Computed values

Ca2O8W3 (Cm, monoclinic) / r²SCAN+U / bulk modulus K: 147 GPa
Nb2Co2Au (P4/mbm) / DFT-r2SCAN / bulk modulus K: 193 GPa